Simulation summary

MnFePtNi (No. 99)
functional: PET-OMat-S (machine-learned potential)
cell volume (4 atoms): 52.58 Å³
volume per atom: 13.15 Å³

RbBi2 (Fd-3m)
functional: GGA-PBEsol
cell volume (Z = 8): 862.1 Å³

WSSe (No. 44)
functional: PET-OMAD-S+D3(BJ) (machine-learned potential)
cell volume: 427.8 Å³
number of formula units Z: 8

Mg2Y (Fd-3m)
functional: rev-vdW-DF2+U
cell volume (Z = 8): 611.5 Å³